Formula & Symmetry & Case & Method & Result \\
\hline
FeNi3B2 & Fmm2 & - & DFT-r2SCAN & Re εr at 633 nm wavelength 1.1; imaginary permittivity ε″ at 633 nm 22 \\
AlCo2U2 & P4/mbm & (110) surface plane, outermost layer half a layer of Co, subsurface U2Co2 & DFT-r2SCAN & electron work function 4.00 eV \\